First-principles data

A (110) slab of TiRh8 (approximately 11 Å thick, {100} in cubic notation) was studied in vdW-DF2, where its density of states within about 0.2 eV of the Fermi level equals 1.370 states/eV per atom.

Within DFT-HSE06, Cl_i at the TiN(111)/4H-SiC(0001) interface (3.05×10¹⁴/cm²) (remark: the cell has a built-in field; a lone dopant may differ; an idealized interface; the same calculation in r2SCAN failed its lab check on Si and Ge) is found to have an electron barrier of 0.65 eV and a hole barrier of 2.48 eV.

Within r²SCAN+rVV10, Fm-3m copper(100) covered by I41/amd dimolybdenum nitride (101), coincidence cell 4 is found to have a work of separation of 3.83 J/m², a shortest distance across of 2.44 Å and a contact potential of -0.846 eV.

Y4Ir2InGe4 (C2/m) was studied in DFT-r2SCAN, where its energy of formation equals -0.93 eV/atom.

Within r²SCAN+U+rVV10, FeTiSnO6 (P-421m) is found to have a density of 5.42 g/cm³ and an energy above competing phases of 74 meV/atom.

SrRhPt2Ga4 (R-3m) was studied in DFT-r2SCAN, where its resistivity times mean free path along worst axis equals 40.0 ×10⁻¹⁶ Ω m².

Y3ZrZn4(001) (P4/mmm) (terminated by Zn over Y, Zn, Y, Zn and Zr and, on the other side, terminated by Y over Zn and Zr) was studied in DFT-r2SCAN, where its mean surface energy equals 1.41 J/m² and its mean tensile surface stress averaged over directions equals 1.0 N/m.

Cr on Cu's site in BaCu2GeSe4 (P3121) was studied in r²SCAN+rVV10 with HSE06 band edges, where its emission width at 300 K (electron capture at charge +1) equals 0.21 eV.

Fe2Ta2O7 (C2/m) was studied in r²SCAN+U shifted to the HSE06 gap, where its onset of direct absorption at 1 per μm equals 3.22 eV, its calculated onset above band gap equals 0.21 eV, its onset of direct absorption at 10 per μm equals 4.84 eV, its direct absorption at 589 nm equals 0.00 per μm and its efficiency of an ideal solar cell 0.5 μm thick by direct absorption equals 2.3 %.

The (010) surface of K2ZnCl4 (Pna21) (ending in K over 2 Cl, from the bulk band edges) was studied in r²SCAN+rVV10, where its surface ionization energy equals 6.65 eV.

CdPdNpO6 (P-31c) was studied in DFT-r2SCAN, where its sizes of spin moments (with spin-orbit coupling, Np) equals 0.95 μB.

BaTaO3 (Pm-3m) was studied in DFT-r2SCAN, where its vibrational free energy (50 K) equals 57 meV/atom, its vibrational free energy (100 K) equals 55 meV/atom, its vibrational free energy (200 K) equals 43 meV/atom, its vibrational free energy (298 K) equals 24 meV/atom, its vibrational free energy (600 K) equals -74 meV/atom and its vibrational free energy (1000 K) equals -260 meV/atom.